First-principles data

rhombohedral GdFe₃(BO₃)₄ (R32) | LAK | spin magnetic moment μS on the gadolinium atom: 6.95 μ_B | spin magnetic moment μS on the iron atom: 4.02 μ_B